tetragonal Nb2Pd9Au in #123
functional: DFT (r2SCAN)
nearest neighbours (Nb–Pd): 2.66 Å
nearest neighbours (Pd–Pd): 2.75 Å
nearest neighbours (Pd–Au): 2.79 Å

orthorhombic YRh2Si4 in #62
functional: DFT (r2SCAN)
nearest neighbours (Rh–Si): 2.43 Å
nearest neighbours (Y–Si): 2.86 Å

orthorhombic V5Ir in #65
functional: DFT (r2SCAN)
nearest neighbours (V–V): 2.52 Å
nearest neighbours (V–Ir): 2.60 Å

monoclinic C14H20N2S2 in #14
functional: r2SCAN+rVV10
nearest neighbours (C–H): 1.08 Å
nearest neighbours (C–N): 1.31 Å
nearest neighbours (C–S): 1.71 Å